DFT results

Task: estimate the r2SCAN+D3(BJ) result for ordered Ga<sub>2</sub>S<sub>2</sub>Te<sub>0.5</sub>Se<sub>0.5</sub> (Imm2) (remark: doubtful: it includes the strain energy of another functional's geometry).
Answer: enthalpy of mixing ΔH<sub>mix</sub> from the I41md end members Ga<sub>2</sub>S<sub>2</sub>Te and Ga<sub>2</sub>S<sub>2</sub>Se 1.466 meV per atom